Calculated properties

According to r²SCAN, LaNi4Al (space group P-6m2, no. 187) has a ΔE_hull of 53 meV atom⁻¹, a cohesive energy of the solid of 4.72 eV/atom, a DOS at the Fermi level of 0.59 per eV per atom, a bare electronic specific heat coefficient γ of 8.40 mJ/(mol K²) and a theoretical density of 7.53 g/cm³. Experimentally, Na2UO4 (Pbam) has a heat capacity of 146.65 J/(mol K) (α, 298 K, low-temperature calorimetry). At the r²SCAN level, α-sodium monouranate (Na2UO4) shows a CV at 50 K of 25.9 J/(mol K), a CV at 100 K of 70.0 J/(mol K), a CV at 200 K of 121.8 J/(mol K), a CV at 298 K of 144.2 J/(mol K), a CV at 600 K of 165.2 J/(mol K) and a CV at 1000 K of 170.8 J/(mol K). According to r²SCAN, Ti3V2Ga6 (space group Pmmn, no. 59) has a ΔE_hull of 3 meV atom⁻¹, a cohesive energy of the solid of 4.11 eV/atom, a DOS at the Fermi level of 0.61 per eV per atom, a bare electronic specific heat coefficient γ of 15.8 mJ/(mol K²) and a theoretical density of 6.48 g/cm³. At the PBEsol+DMFT level, Ni2SnSb (space group P-6m2, no. 187) shows a γ of 5.572 mJ/(mol K²). According to r2SCAN, harmonic, at constant volume, Zr3TiB8 (space group P6/mmm) has a r²SCAN-calculated harmonic lattice heat capacity Cv at 298 K of 187 J/(mol K). At the r²SCAN level, Y2CrZnAs2O2 (space group P-4m2, no. 115) shows a ΔE_hull of 43 meV atom⁻¹, a cohesive energy of the solid of 5.09 eV/atom, a DOS at the Fermi level of 0.17 per eV per atom, a bare electronic specific heat coefficient γ of 3.28 mJ/(mol K²) and a theoretical density of 5.75 g/cm³. According to r²SCAN, Sc2GaGe (space group Amm2, no. 38) has a ΔE_hull of 1 meV atom⁻¹, a cohesive energy of the solid of 4.52 eV/atom, a DOS at the Fermi level of 0.61 per eV per atom, a bare electronic specific heat coefficient γ of 5.76 mJ/(mol K²) and a theoretical density of 4.96 g/cm³. At the r2SCAN+rVV10 level, Y8Si3PTe4 (space group R-3m, no. 166) shows a ΔE_hull of 2 meV atom⁻¹, a cohesive energy of the solid of 5.38 eV/atom, a DOS at the Fermi level of 0.18 per eV per atom, a bare electronic specific heat coefficient γ of 6.6 mJ/(mol K²), a theoretical density of 5.16 g/cm³ and a formation energy with SOC of -1.449 eV/atom.